Simulation summary

r²SCAN run on Sc3ZrCo8 intermetallic (R3m), Hf-on-Sc substitution (next to 12 Co, 1 Sc and 3 Zr), 1 in every 9 substituted (remark: doubtful: the cells may be in different spin or electronic states, so their differences needn't come from the stated change) finished: ⟨d_NN⟩ (dopant site, 16-fold coordination) = 2.845 angstrom